SO2 (Aea2) by the RPA on formation and cohesion (on r2SCAN's orbitals) -> RPA energy of formation ΔEf -1.07 eV/atom, E_coh (RPA) 3.62 eV/atom